Simulation summary

- Ti5Rh3 in Im-3m: r2SCAN cell volume 239.2 Å³, number of formula units Z 2, volume per atom 14.95 Å³